r2SCAN run on KTlO in C2/m finished: minimum thallium–oxygen bond distance d_min = 2.34 angstrom, minimum potassium–oxygen bond distance d_min = 2.67 angstrom